## Y3Au4Si2 [No. 12]
r2SCAN results
free-carrier plasma energy without interband screening: 3.33 eV
minimum unscreened ħω_p over polarizations: 2.69 eV
lowest plasmon frequency: 13.06 eV
Q_LSP (−ε′/ε″) at 633 nm: 0.34
solar absorptance at zero transmittance: 43 %
daylight transmittance of a 10 nm film: 34 %